Computed values

r2SCAN+rVV10 predicts that rhombohedral Ca₂PtGa (R3m) has a relaxation strain of the exfoliated layer of 0.9 %, a basal spacing of the crystal of 7.04 Å and a minimum interlayer atom–atom distance of 4.23 Å.

DFT-r2SCAN predicts that triclinic SrAg₂GeSeS₃ (P1) (remark: signs depend on the cell's orientation) has an ionic part of the EO coefficient r43 of 2.77 pm/V, an ionic part of the EO coefficient r11 of -1.46 pm/V, an ionic part of the EO coefficient r53 of 2.15 pm/V, an ionic part of the EO coefficient r22 of -1.34 pm/V, an ionic part of the EO coefficient r21 of 1.30 pm/V and an ionic part of the EO coefficient r62 of 1.24 pm/V.